According to r2SCAN+rVV10, Tl4CePu3S8 (R-3m) has a cell volume (hexagonal axes, Z = 3) of 1306 Å³.